Calculated properties

## Mn2C in I4/mcm, no. 140, on the lattice of Mn2B
PBEsol+DMFT results
coefficient of the T-linear term in the electronic heat capacity: 19.143 mJ/(mol K²)

## Ba2SrAl2Ge2 in Immm
r2SCAN results
distance to the convex hull: 3 meV atom⁻¹
cohesive energy: 3.56 eV per atom
density of states at the Fermi level: 0.31 per eV per atom
band-structure Sommerfeld coefficient γ_band: 5.11 mJ/(mol K²)
calculated density: 4.33 g/cc

## Pt7Zn3 in C2/m, no. 12
r2SCAN results
distance to the convex hull: 7 meV atom⁻¹
cohesive energy: 4.83 eV per atom
density of states at the Fermi level: 0.62 per eV per atom
band-structure Sommerfeld coefficient γ_band: 14.7 mJ/(mol K²)
calculated density: 17.65 g/cc
E_form (SOC): -0.384 eV per atom

## BaAg2Zn in R3m, no. 160
r2SCAN results
distance to the convex hull: 61 meV atom⁻¹
cohesive energy: 2.51 eV per atom
density of states at the Fermi level: 0.50 per eV per atom
band-structure Sommerfeld coefficient γ_band: 4.68 mJ/(mol K²)
calculated density: 6.56 g/cc

## FeGa4Al in I4/mcm, no. 140
PBEsol+DMFT results
coefficient of the T-linear term in the electronic heat capacity: 16.704 mJ/(mol K²)

## CaLaPtSi3 in Fmmm
r2SCAN results
distance to the convex hull: 0.0 meV atom⁻¹
cohesive energy: 5.28 eV per atom
density of states at the Fermi level: 0.20 per eV per atom
band-structure Sommerfeld coefficient γ_band: 2.76 mJ/(mol K²)
calculated density: 5.93 g/cc
E_form (SOC): -0.987 eV per atom

## Sr2Au3AlGe4 in P-4m2, no. 115
r2SCAN results
distance to the convex hull: 43 meV atom⁻¹
cohesive energy: 3.81 eV per atom
density of states at the Fermi level: 0.27 per eV per atom
band-structure Sommerfeld coefficient γ_band: 6.3 mJ/(mol K²)
calculated density: 8.48 g/cc
E_form (SOC): -0.528 eV per atom

## Y2ScIn9 in P4/mmm
r2SCAN results
distance to the convex hull: 2 meV atom⁻¹
cohesive energy: 3.30 eV per atom
density of states at the Fermi level: 0.47 per eV per atom
band-structure Sommerfeld coefficient γ_band: 13.2 mJ/(mol K²)
calculated density: 7.26 g/cc

## Ta2Cr3Si in P63/mmc, no. 194
r2SCAN results
distance to the convex hull: 22 meV atom⁻¹
cohesive energy: 5.46 eV per atom
density of states at the Fermi level: 0.31 per eV per atom
band-structure Sommerfeld coefficient γ_band: 4.38 mJ/(mol K²)
calculated density: 11.13 g/cc
E_form (SOC): -0.287 eV per atom

## Zn3Ir3Co2 in Pmmm, no. 47, 1 + 1 superlattice
PBEsol+DMFT results
coefficient of the T-linear term in the electronic heat capacity: 61.464 mJ/(mol K²)

## Co5Si in Cmmm, no. 65
PBEsol+DMFT results
coefficient of the T-linear term in the electronic heat capacity: 46.422 mJ/(mol K²)

## Nb5Al3 in I4/mcm, no. 140
r2SCAN results
distance to the convex hull: 48 meV atom⁻¹
cohesive energy: 5.68 eV per atom
density of states at the Fermi level: 0.55 per eV per atom
band-structure Sommerfeld coefficient γ_band: 10.32 mJ/(mol K²)
calculated density: 6.58 g/cc

## amorphous Si37Te63
r2SCAN+rVV10 results
remark: a learned potential made the glass
vibrational entropy S_vib at 300 K: 4.79 k_B per atom
ZPE: 32.6 meV atom⁻¹

## Ti2PbO2 in I4/mmm, no. 139
PBEsol+DMFT results
coefficient of the T-linear term in the electronic heat capacity: 25.480 mJ/(mol K²)

## NbVCAs in P63mc, no. 186
r2SCAN results
distance to the convex hull: 44 meV atom⁻¹
cohesive energy: 6.06 eV per atom
density of states at the Fermi level: 0.45 per eV per atom
band-structure Sommerfeld coefficient γ_band: 4.28 mJ/(mol K²)
calculated density: 7.32 g/cc

## MoCo2Ni in I-4m2
PBEsol+DMFT results
coefficient of the T-linear term in the electronic heat capacity: 20.312 mJ/(mol K²)

## Ti2RhZn in P4/mmm, no. 123
r2SCAN results
distance to the convex hull: 89 meV atom⁻¹
cohesive energy: 4.55 eV per atom
density of states at the Fermi level: 0.76 per eV per atom
band-structure Sommerfeld coefficient γ_band: 7.16 mJ/(mol K²)
calculated density: 7.31 g/cc

## K2AgPbF6 in P21/c, no. 14
r2SCAN results
distance to the convex hull: 48 meV atom⁻¹
cohesive energy: 3.62 eV per atom
density of states at the Fermi level: 0.18 per eV per atom
band-structure Sommerfeld coefficient γ_band: 4.3 mJ/(mol K²)
calculated density: 4.80 g/cc
E_form (SOC): -2.322 eV per atom

## Sc4Pt3Ge in R-3m
r2SCAN results
distance to the convex hull: 83 meV atom⁻¹
cohesive energy: 5.78 eV per atom
density of states at the Fermi level: 0.59 per eV per atom
band-structure Sommerfeld coefficient γ_band: 11.04 mJ/(mol K²)
calculated density: 9.66 g/cc
E_form (SOC): -1.126 eV per atom

## Si-P-La-O glass (cation ratio Si:P:La = 78:12:10)
r2SCAN+rVV10 results
remark: a learned potential made the glass
vibrational entropy S_vib at 300 K: 1.84 k_B per atom
ZPE: 101 meV atom⁻¹

## WPd5Pt6 in Immm, no. 71
r2SCAN results
distance to the convex hull: 0.0 meV atom⁻¹
cohesive energy: 5.38 eV per atom
density of states at the Fermi level: 1.06 per eV per atom
band-structure Sommerfeld coefficient γ_band: 29.9 mJ/(mol K²)
calculated density: 17.33 g/cc
E_form (SOC): -0.158 eV per atom

## Cu5Al, (10-10) film, about 8 Å thick ({11-20} on the underlying hexagonal axes), with Ru for the outermost Cu
PBEsol+DMFT results
coefficient of the T-linear term in the electronic heat capacity: 17.724 mJ/(mol K²)

## Ag2Sn3Te4 in C2/m, no. 12
r2SCAN+rVV10 results
C_v(50 K): 145.8 J/(mol K)
C_v(100 K): 198.0 J/(mol K)
C_v(200 K): 217.8 J/(mol K)
C_v(298 K): 221.4 J/(mol K)
C_v(600 K): 224.1 J/(mol K)
C_v(1000 K): 224.1 J/(mol K)

## ZrNi8 in I4/mmm, no. 139
r2SCAN results
distance to the convex hull: 77 meV atom⁻¹
cohesive energy: 4.89 eV per atom
density of states at the Fermi level: 0.96 per eV per atom
band-structure Sommerfeld coefficient γ_band: 20.34 mJ/(mol K²)
calculated density: 8.95 g/cc